When LiCd2GaS4 in I-42m (-1.5% biaxial strain in the (001) plane) is calculated with DFT (PBEsol), the lowest zone-center optical phonon frequency (negative if imaginary) is 65.57 cm-1.
We ran r2SCAN+rVV10 on Pbcn Mo2C(010) on P2/c ScNbO4(010) and found that its shortest interatomic distance across the interface is 2.08 Å and its interface dipole is 0.231 eV.
When the (100) surface plane of Ca₂LaZn in I4/mmm is calculated with r2SCAN+rVV10, the specific surface energy is 0.78 J/m2.
We ran r2SCAN meta-GGA on TaCr2 in P63/mmc and found that its average net Bader charge per Ta atom is 0.72 e and its average net Bader charge per Cr atom is -0.36 e.
When the (001) surface plane of Au₂Cu in I4/mmm (16.5 Å film) is calculated with EAM (force field), the specific surface energy is 1.15 J/m2.
We ran r2SCAN meta-GGA on YIrSb in Pnma and found that its computed band gap is 0.00 eV.
When LiRaPO4 in P31c is calculated with r2SCAN meta-GGA, the r2SCAN band gap without spin-orbit coupling is 4.96 eV.
We ran r2SCAN meta-GGA on Rb₂TlCd₂F₇ in I4/mmm and found that its electric field gradient Vzz at Rb is -3.14 ×10²¹ V/m², its ηQ(Rb) is 0.00, its Rb quadrupolar coupling magnitude is 10.2 MHz, its highest pure quadrupole resonance frequency of rubidium is 5.08 MHz, its electric field gradient Vzz at Tl is 0.70 ×10²¹ V/m² and its ηQ(Tl) is 0.00.